Simulation summary

Mn2HfGe2 in I4/mmm / r2SCAN / mean Bader charge (Hf) 1.59 e / mean Bader charge (Mn) 0.28 e / mean Bader charge (Ge) -1.08 e